Simulation summary

compound	space group	system	theory	binding energy from the Fermi level [eV]	binding energy shift [eV]	initial state part of the shift [eV]	screening part of the shift [eV]
SrIrIn$_2$	Cmcm	Ir 4f, reference: iridium, in space group 225	r2SCAN meta-GGA	59.20	-1.60	-1.83	0.23